Computed values

| Compound | Symmetry | Functional | Result |
|---|---|---|---|
| BCaPt₂ | P6₂22 | DFT-r2SCAN | mean Bader atomic volume of calcium 12.3 Å^3; mean Bader atomic volume of platinum 22.5 Å^3; mean Bader atomic volume of boron 7.8 Å^3 |
| O₄PoSe | Ima2 | DFT-r2SCAN | mean Bader atomic volume of polonium 16.8 Å^3; mean Bader atomic volume of selenium 15.4 Å^3; mean Bader atomic volume of oxygen 15.4 Å^3 |
| Cu₂YZn₃ | P6/mmm | DFT-r2SCAN | mean Bader atomic volume of yttrium 15.9 Å^3; mean Bader atomic volume of copper 15.2 Å^3; mean Bader atomic volume of zinc 15.9 Å^3 |
| Ba₂LaPt | P4/nmm | DFT-r2SCAN | mean Bader atomic volume of barium 59.6 Å^3; mean Bader atomic volume of lanthanum 26.7 Å^3; mean Bader atomic volume of platinum 36.8 Å^3 |
| Ca₃KO₆Rh | R3̄c | DFT-r2SCAN | mean Bader atomic volume of potassium 16.1 Å^3; mean Bader atomic volume of calcium 11.9 Å^3; mean Bader atomic volume of rhodium 10.0 Å^3; mean Bader atomic volume of oxygen 13.7 Å^3 |
| Fe₄Ir | I4/m | DFT-r2SCAN | mean Bader atomic volume of iron 11.1 Å^3; mean Bader atomic volume of iridium 18.1 Å^3 |
| SrMgZnIn2 | I4mm | DFT-r2SCAN | mean Bader atomic volume of strontium 21.9 Å^3; mean Bader atomic volume of magnesium 10.7 Å^3; mean Bader atomic volume of zinc 28.6 Å^3; mean Bader atomic volume of indium 33.7 Å^3 |
| Ni5AlP | P4/mmm | DFT-r2SCAN | mean Bader atomic volume of nickel 12.2 Å^3; mean Bader atomic volume of aluminum 5.2 Å^3; mean Bader atomic volume of phosphorus 12.4 Å^3 |
| Al₇AuSr₂ | P4̄m2 | DFT-r2SCAN | mean Bader atomic volume of strontium 19.4 Å^3; mean Bader atomic volume of gold 32.7 Å^3; mean Bader atomic volume of aluminum 20.8 Å^3 |
| stannite Cu2HgSiTe4 | I-42m | r2SCAN+rVV10 | mean Bader atomic volume of copper 16.8 Å^3; mean Bader atomic volume of mercury 28.5 Å^3; mean Bader atomic volume of silicon 17.4 Å^3; mean Bader atomic volume of tellurium 35.2 Å^3 |
| Ti2Ni-type Hf₂Pt | - | DFT-r2SCAN | mean Bader atomic volume of hafnium 16.3 Å^3; mean Bader atomic volume of platinum 27.7 Å^3 |
| CaCuAgIn | F-43m | DFT-r2SCAN | mean Bader atomic volume of calcium 12.9 Å^3; mean Bader atomic volume of copper 19.8 Å^3; mean Bader atomic volume of silver 23.3 Å^3; mean Bader atomic volume of indium 23.8 Å^3 |
| Br₂CsF₂K | I4mm | r2SCAN+rVV10 | mean Bader atomic volume of cesium 32.8 Å^3; mean Bader atomic volume of potassium 21.3 Å^3; mean Bader atomic volume of bromine 34.6 Å^3; mean Bader atomic volume of fluorine 17.1 Å^3 |
| Ag₃PdZn₄ | Pmna | DFT-r2SCAN | mean Bader atomic volume of palladium 17.4 Å^3; mean Bader atomic volume of silver 17.0 Å^3; mean Bader atomic volume of zinc 13.5 Å^3 |
| AuI₃Tl | C2/m | r2SCAN+rVV10 | mean Bader atomic volume of thallium 33.6 Å^3; mean Bader atomic volume of gold 24.6 Å^3; mean Bader atomic volume of iodine 42.4 Å^3 |
| PtSi | P4/nmm | DFT-r2SCAN | mean Bader atomic volume of platinum 19.3 Å^3; mean Bader atomic volume of silicon 9.7 Å^3 |
| Ag₂Th | P6/mmm | DFT-r2SCAN | mean Bader atomic volume of thorium 24.2 Å^3; mean Bader atomic volume of silver 22.2 Å^3 |
| La₂Pt₃Si₅ | Ibam | DFT-r2SCAN | mean Bader atomic volume of lanthanum 20.0 Å^3; mean Bader atomic volume of platinum 23.1 Å^3; mean Bader atomic volume of silicon 14.3 Å^3 |
| CsCuHg2Cl8 | P-1 | r2SCAN+rVV10 | mean Bader atomic volume of cesium 36.4 Å^3; mean Bader atomic volume of copper 10.8 Å^3; mean Bader atomic volume of mercury 23.9 Å^3; mean Bader atomic volume of chlorine 29.7 Å^3 |
| Ge₂MgNi | P4/nmm | DFT-r2SCAN | mean Bader atomic volume of magnesium 6.1 Å^3; mean Bader atomic volume of nickel 16.9 Å^3; mean Bader atomic volume of germanium 20.0 Å^3 |
| CaScAg4 | Cmmm | DFT-r2SCAN | mean Bader atomic volume of calcium 12.8 Å^3; mean Bader atomic volume of scandium 12.4 Å^3; mean Bader atomic volume of silver 23.7 Å^3 |
| Ba2ScO3Cl | P4/nmm | DFT-r2SCAN | mean Bader atomic volume of barium 23.8 Å^3; mean Bader atomic volume of scandium 8.8 Å^3; mean Bader atomic volume of oxygen 15.2 Å^3; mean Bader atomic volume of chlorine 29.4 Å^3 |
| AgI₆Na₅ | C2/m | r2SCAN+rVV10 | mean Bader atomic volume of sodium 10.1 Å^3; mean Bader atomic volume of silver 21.7 Å^3; mean Bader atomic volume of iodine 51.6 Å^3 |
| Pa2H5 | Ibam | DFT-r2SCAN | mean Bader atomic volume of protactinium 20.1 Å^3; mean Bader atomic volume of hydrogen 5.8 Å^3 |
| Fr2CdH4 | Pnma | DFT-r2SCAN | mean Bader atomic volume of francium 44.9 Å^3; mean Bader atomic volume of cadmium 24.6 Å^3; mean Bader atomic volume of hydrogen 14.9 Å^3 |
| O₉V₃Y₂ | P2₁ | r2SCAN+U | mean Bader atomic volume of yttrium 11.8 Å^3; mean Bader atomic volume of vanadium 6.9 Å^3; mean Bader atomic volume of oxygen 12.7 Å^3 |
| As₃GeP₂Zr₆ | C2/m | DFT-r2SCAN | mean Bader atomic volume of zirconium 14.2 Å^3; mean Bader atomic volume of germanium 25.3 Å^3; mean Bader atomic volume of arsenic 26.3 Å^3; mean Bader atomic volume of phosphorus 23.7 Å^3 |
| Cs₃S₈Sc₃Ti | R3̄m | r2SCAN+rVV10 | mean Bader atomic volume of cesium 33.6 Å^3; mean Bader atomic volume of scandium 10.1 Å^3; mean Bader atomic volume of titanium 9.2 Å^3; mean Bader atomic volume of sulfur 29.8 Å^3 |
| Ti4NiZn | P4/mmm | DFT-r2SCAN | mean Bader atomic volume of nickel 18.0 Å^3; mean Bader atomic volume of zinc 19.2 Å^3 |
| FrK₂O₈P₂Sc | P3̄m1 | DFT-r2SCAN | mean Bader atomic volume of francium 34.5 Å^3; mean Bader atomic volume of potassium 18.3 Å^3; mean Bader atomic volume of scandium 8.4 Å^3; mean Bader atomic volume of phosphorus 2.7 Å^3; mean Bader atomic volume of oxygen 15.6 Å^3 |
| RbSrFeBr5 | C2/c | r2SCAN+U+rVV10 | mean Bader atomic volume of rubidium 30.2 Å^3; mean Bader atomic volume of strontium 19.5 Å^3; mean Bader atomic volume of iron 14.9 Å^3; mean Bader atomic volume of bromine 44.4 Å^3 |
| FeNbPd₆ | P4/mmm | DFT-r2SCAN | mean Bader atomic volume of niobium 12.5 Å^3; mean Bader atomic volume of iron 11.3 Å^3; mean Bader atomic volume of palladium 15.9 Å^3 |